1. cubic PbVO3 (Pm-3m): GGA-PBE magnetic moment 0.00 μB per formula unit
2. Li2YInO4 (I-4m2, #119): r²SCAN magnetic moment 0.00 μB per formula unit
3. BaPtZn (P63/mmc): r²SCAN magnetic moment 0.00 μB per formula unit
4. Sm3BiO6 (Ia-3, #206): r²SCAN (remark: 4f moments left out) magnetic moment 0.00 μB per formula unit
5. RaCe2CoS5 (I4/mcm, #140): r²SCAN magnetic moment 0.00 μB per formula unit
6. BaMnSi (P4mm, #99): r²SCAN magnetic moment 0.00 μB per formula unit
7. CsBaInTe3 (C2/m, #12): LDA magnetic moment 0.00 μB per formula unit
8. L10 PdAg: r²SCAN magnetic moment 0.00 μB per formula unit